{"compound": "tetragonal In1 Pd2 Si1 Sr1", "space_group": "P4/nmm, no. 129", "method": "r²SCAN", "principal EFG component V_zz at the Sr site [×10²¹ V/m²]": 2.83, "EFG asymmetry parameter η at the Sr site": 0.00, "magnitude of the Sr quadrupole coupling constant [MHz]": 20.9, "max. NQR freq. (Sr) [MHz]": 3.48, "principal EFG component V_zz at the In site [×10²¹ V/m²]": -6.00, "EFG asymmetry parameter η at the In site": 0.00}
{"compound": "monoclinic Br4 F2 Rb2 Te1", "space_group": "C2/m, no. 12", "method": "r²SCAN+rVV10", "principal EFG component V_zz at the Rb site [×10²¹ V/m²]": -2.64, "EFG asymmetry parameter η at the Rb site": 0.97, "magnitude of the Rb quadrupole coupling constant [MHz]": 8.53, "max. NQR freq. (Rb) [MHz]": 4.89, "principal EFG component V_zz at the Te site [×10²¹ V/m²]": 20.3, "EFG asymmetry parameter η at the Te site": 0.04}
{"compound": "triclinic Co1 F12 Os2", "space_group": "P-1, no. 2", "method": "r²SCAN+U+rVV10", "principal EFG component V_zz at the Co site [×10²¹ V/m²]": 9.57, "EFG asymmetry parameter η at the Co site": 0.11, "magnitude of the Co quadrupole coupling constant [MHz]": 97.2, "max. NQR freq. (Co) [MHz]": 20.8}
{"compound": "TiCuGaGe", "space_group": "P4/nmm", "method": "r²SCAN", "principal EFG component V_zz at the Ge site [×10²¹ V/m²]": 12.2, "EFG asymmetry parameter η at the Ge site": 0.00, "magnitude of the Ge quadrupole coupling constant [MHz]": 57.7, "max. NQR freq. (Ge) [MHz]": 9.62}
{"compound": "tetragonal Ga1 O4 Zn3", "space_group": "I-42m, no. 121", "method": "r²SCAN", "principal EFG component V_zz at the Ga site [×10²¹ V/m²]": -0.10, "EFG asymmetry parameter η at the Ga site": 0.00, "magnitude of the Ga quadrupole coupling constant [MHz]": 0.415, "max. NQR freq. (Ga) [MHz]": 0.207, "principal EFG component V_zz at the O site [×10²¹ V/m²]": 2.80, "EFG asymmetry parameter η at the O site": 0.11}
{"compound": "SrHfBi3", "space_group": "Pbcm", "method": "r²SCAN+rVV10", "principal EFG component V_zz at the Sr site [×10²¹ V/m²]": -1.63, "EFG asymmetry parameter η at the Sr site": 0.08, "magnitude of the Sr quadrupole coupling constant [MHz]": 12.0, "max. NQR freq. (Sr) [MHz]": 2.00, "principal EFG component V_zz at the Hf site [×10²¹ V/m²]": -15.4, "EFG asymmetry parameter η at the Hf site": 0.02}
{"compound": "BaCu4SbP2", "space_group": "P4/mmm", "method": "r²SCAN", "principal EFG component V_zz at the Ba site [×10²¹ V/m²]": -4.00, "EFG asymmetry parameter η at the Ba site": 0.00, "magnitude of the Ba quadrupole coupling constant [MHz]": 22.8, "max. NQR freq. (Ba) [MHz]": 11.4, "principal EFG component V_zz at the Cu site [×10²¹ V/m²]": -4.22, "EFG asymmetry parameter η at the Cu site": 0.02}
{"compound": "rhombohedral Ca1 Cu1 Pd1 Zn1", "space_group": "R3m, no. 160", "method": "r²SCAN", "principal EFG component V_zz at the Zn site [×10²¹ V/m²]": 7.95, "EFG asymmetry parameter η at the Zn site": 0.00, "magnitude of the Zn quadrupole coupling constant [MHz]": 23.4, "max. NQR freq. (Zn) [MHz]": 7.03}
{"compound": "Ca12Ag6Al", "space_group": "Im-3", "method": "r²SCAN", "principal EFG component V_zz at the Ca site [×10²¹ V/m²]": 1.26, "EFG asymmetry parameter η at the Ca site": 0.65, "magnitude of the Ca quadrupole coupling constant [MHz]": 1.24, "max. NQR freq. (Ca) [MHz]": 0.255, "principal EFG component V_zz at the Ag site [×10²¹ V/m²]": 7.36, "EFG asymmetry parameter η at the Ag site": 0.36}
{"compound": "rhombohedral C1 P1 Th2", "space_group": "R-3m, no. 166", "method": "r²SCAN", "principal EFG component V_zz at the Th site [×10²¹ V/m²]": 3.84, "EFG asymmetry parameter η at the Th site": 0.00, "magnitude of the Th quadrupole coupling constant [MHz]": 289, "max. NQR freq. (Th) [MHz]": 86.7, "principal EFG component V_zz at the C site [×10²¹ V/m²]": 0.08, "EFG asymmetry parameter η at the C site": 0.00}
{"compound": "tetragonal Au5 Ba1 Ca1 Si2", "space_group": "P4/mmm, no. 123", "method": "r²SCAN", "principal EFG component V_zz at the Ba site [×10²¹ V/m²]": 1.16, "EFG asymmetry parameter η at the Ba site": 0.00, "magnitude of the Ba quadrupole coupling constant [MHz]": 6.60, "max. NQR freq. (Ba) [MHz]": 3.30, "principal EFG component V_zz at the Ca site [×10²¹ V/m²]": -0.92, "EFG asymmetry parameter η at the Ca site": 0.00}
{"compound": "HgZnNiF6", "space_group": "P-31c", "method": "r²SCAN+U", "principal EFG component V_zz at the Zn site [×10²¹ V/m²]": 1.42, "EFG asymmetry parameter η at the Zn site": 0.00, "magnitude of the Zn quadrupole coupling constant [MHz]": 4.18, "max. NQR freq. (Zn) [MHz]": 1.25, "EFG asymmetry parameter η at the Ni site": 0.00}